DFT results

compound	symmetry	system	theory	result
LaNaK$_{2}$F$_{6}$	I4/m	-	HSE06 hybrid DFT	electron band mass 0.57 m_0
monoclinic AgFe(SeO$_4$)$_2$	#12	-	r2SCAN+U	C$_{11}$ 79.3 GPa; C$_{12}$ 44.7 GPa; C$_{13}$ 26.0 GPa; C$_{22}$ 164 GPa; C$_{23}$ 42.3 GPa; C$_{33}$ 60.1 GPa
hexagonal MoN(10-10) on top of tetragonal BaCu$_2$O$_2$(001)	-	-	r2SCAN+rVV10	shortest interfacial contact distance 2.71 Å
Zn$_{2}$KCl$_{5}$	P2$_{1}$/m	-	r2SCAN+rVV10	electric field gradient V$_{zz}$ at K -1.32 ×10²¹ V/m²; K-site field-gradient asymmetry parameter 0.88; unsigned quadrupole coupling constant (QCC) of K 1.92 MHz; highest NQR transition frequency for K 1.08 MHz; electric field gradient V$_{zz}$ at Zn -5.41 ×10²¹ V/m²; Zn-site field-gradient asymmetry parameter 0.53
NiVO3	P-1	-	r2SCAN+U	C$_{44}$ 92.8 GPa; C$_{55}$ 89.5 GPa; C$_{66}$ 103 GPa; C$_{14}$ -1.6 GPa; C$_{15}$ -12.3 GPa; C$_{16}$ 0.7 GPa
tetragonal ordered BeTe$_{0.5}$Se$_{0.5}$	#122	T = 600 K	r2SCAN meta-GGA	third- to second-order force ratio F$_3$/F$_2$ in percent at classical thermal displacements 23; % of heat-carrying phonon scattering from 4ph processes 16; off-diagonal contribution to lattice thermal conductivity in percent 1
hexagonal Ca$_2$LaZn$_6$	#191	-	r2SCAN meta-GGA	average Ca Bader charge 1.38 e; average La Bader charge 1.38 e; average Zn Bader charge -0.69 e
MoPt4	Immm	-	r2SCAN meta-GGA	magnetization M 0.00 μB/atom
rhombohedral Sc$_8$C$_3$S$_4$F	#166	-	r2SCAN meta-GGA	heat of formation -1.77 eV/atom
Ca3P4	Fdd2	holes	HSE06+SOC	Seebeck coefficient S at T = 900 K and doping concentration 1e+18 cm⁻³ 753 μV K⁻¹; Seebeck coefficient S at T = 900 K and doping concentration 1e+19 cm⁻³ 562 μV K⁻¹; Seebeck coefficient S at T = 900 K and doping concentration 1e+20 cm⁻³ 364 μV K⁻¹; Seebeck coefficient S at T = 900 K and doping concentration 1e+21 cm⁻³ 170 μV K⁻¹
orthorhombic Mg$_7$Pt$_2$Au$_2$	#44	-	r2SCAN meta-GGA	average volume per atom 18.2 Å3/atom
rhombohedral MgNi$_4$O$_8$	#166	element: O	harmonic phonons (r2SCAN+U, with PBEsol+U's Born charges)	lowest ω$_{opt}$(Γ) (r2SCAN+U, < 0 if imaginary) 182 cm⁻¹; highest Γ-point phonon frequency without LO-TO splitting (r2SCAN+U) 661 cm⁻¹; r2SCAN+U frequency of the lowest cell-doubling zone-boundary phonon (imaginary modes listed as negative) 67 cm⁻¹; largest imaginary phonon frequency (r2SCAN+U, reported as negative, 0 if none) 0 cm⁻¹; highest r2SCAN+U phonon frequency 683 cm⁻¹; average phonon frequency (r2SCAN+U) 442 cm⁻¹
hexagonal In$_3$Ga$_3$Sn	#176	-	r2SCAN meta-GGA	average volume per atom 23.3 Å3/atom
Pu3Sb	Pm-3m	121Sb Mössbauer spectrum	r2SCAN+rVV10	δ$_{IS}$ (Sb, rel. to InSb) 1.87 mm/s; Mössbauer quadrupole coupling of antimony 0.00 mm/s
B4PAs2Sb	Cm	(010) surface, 3.4 Å film	r2SCAN meta-GGA	calculated energy gap 1.38 eV
ZrCrAs	P-62m	-	r2SCAN+DMFT at 600 K with a fixed double counting, paramagnetic	energy gap from paramagnetic DMFT 0.0 eV; local magnetic moment at long times in dynamical mean-field theory 1.51 μB